DFT results

glassy Hf₁₆.₆₇O₆₆.₆₇Si₁₆.₆₇, substitutional nitrogen impurity at the oxygen site (NO), mean over sites by HSE06 (remark: this method missed its lab check; a learned potential made the glass; often inside a band) -> vertical transition level (0 → +1) relative to the valence band maximum -0.14 eV, vertical transition level (0 → +1), depth below the conduction band minimum 6.07 eV
Ga2O3, N migration by the vacancy mechanism, β-phase, on O's site, paired with a vacancy of O, charge -1 by RPA+ on HSE06's orbitals (remark: The program warned of gap_may_close; this method missed its lab check) -> E_mig for diffusion along [0 1 0] 4.10 eV
LaAgZn2Al (space group Imm2) by r2SCAN -> imaginary dielectric function ε2 (interband only) at 3 eV 7.2, imaginary dielectric function ε2 (interband only) at 5 eV 7.4
La2Cu3Zn5 (space group Ibam) by r2SCAN -> real relative permittivity (n² − k²) at 633 nm -10, ε2 at 633 nm 16
CrWP₂ (space group Pmc2₁) by r2SCAN -> net magnetic moment μ 0.00 μ_B/atom
CdPbCs₂O₄ (space group I-4) by HSE06 -> calculated bandgap 2.33 eV
CdTlAsCl₆ (space group P312) by MACE-MPA-0 (machine-learned potential) (remark: without LO-TO splitting) -> highest optical phonon frequency at Γ 240 1/cm
NiLaF₅ (space group C2/c) by HSE06 -> calculated smallest direct band-gap energy Eg,dir 6.39 eV
In₇Sb (space group Fm-3m) by r2SCAN -> calculated bandgap 0.00 eV
MgB₁₂C₂ (space group Imma) by GW (G0W0@r2SCAN) -> calculated bandgap 3.18 eV
film of calcium iodide (0001) (P-3m1) on gallium selenide (0001) (P6₃/mmc) by r2SCAN+rVV10 -> work of interfacial separation 0.173 J/m^2, d_min (film–substrate) 3.87 angstrom, interface dipole -0.113 eV
GdLaO₂ (space group R-3m) by r2SCAN -> incompressibility 123 GPa
Ge4Se3 (space group P-31m), (0001) surface by r2SCAN -> surface formation energy 0.41 J/m^2
Zn₉Ni₂Sc₃ (space group Immm) by r2SCAN -> R at λ = 450 nm 52 %, R at λ = 550 nm 54 %, R at λ = 633 nm 61 %, R at λ = 650 nm 63 %
In₂Na₂GeS₆ (space group Cc) by r2SCAN -> incompressibility 24 GPa
Fe₄TiSc (space group F-43m) by r2SCAN -> imaginary dielectric function ε2 (interband only) at 0.5 eV 27, imaginary dielectric function ε2 (interband only) at 0.75 eV 46, imaginary dielectric function ε2 (interband only) at 1 eV 52, imaginary dielectric function ε2 (interband only) at 1.25 eV 33, imaginary dielectric function ε2 (interband only) at 1.5 eV 35, imaginary dielectric function ε2 (interband only) at 2 eV 30
Co₃Cu₃Se₈ (space group R-3m) by r2SCAN -> electric field gradient Vzz at Co -2.14 ×10²¹ V/m², electric field gradient asymmetry η at the cobalt nucleus 0.28, magnitude of e²qQ/h at the Co site 21.7 MHz, highest zero-field quadrupole resonance frequency of the Co nuclei 4.62 MHz
Cu₂Ca₅N₄ (space group P4/ncc) by r2SCAN -> electric field gradient Vzz at Cu -13.1 ×10²¹ V/m², electric field gradient asymmetry η at the copper nucleus 0.14, magnitude of e²qQ/h at the Cu site 69.5 MHz, highest zero-field quadrupole resonance frequency of the Cu nuclei 34.9 MHz, electric field gradient Vzz at N -2.69 ×10²¹ V/m², electric field gradient asymmetry η at the nitrogen nucleus 0.47
Pu₃AgK₄O₁₂ (space group Im-3m) by r2SCAN -> atomic volume 15.6 Å^3/atom
CsCl-type AlRu by r2SCAN -> mean force-constant self-term for Ru 211 N/m, mean force-constant self-term for Al 152 N/m
VP₄ (space group C2/c) by r2SCAN -> incompressibility 83 GPa
BaSbBr (space group P2₁/m) by HSE06 -> calculated Eg (with SOC) 0.15 eV
AlBa₂SbTe₅ (space group Cmc2₁) by r2SCAN+rVV10 shifted to the HSE06 gap -> calculated onset–gap separation (E_onset − E_gap) 0.51 eV, threshold energy for direct absorption of 10 per micrometer 2.30 eV, absorption coefficient at 589 nm from direct transitions 4.7 per μm, theoretical maximum power conversion efficiency of a 0.5 μm thick solar cell from direct absorption 16.3 %
InAlBa₃O₆ (space group Cmcm) by r2SCAN -> atomic volume 16.0 Å^3/atom